crystal & theory & valence offset (film less substrate) [eV] & conduction offset (film less substrate) [eV] \\
\hline
cubic ZrO₂(110)/orthorhombic Zn₂SnO₄(100) [spinel (110)] heterointerface, fit 2 & r2SCAN+rVV10 with HSE06 band edges & -1.02 & 1.16 \\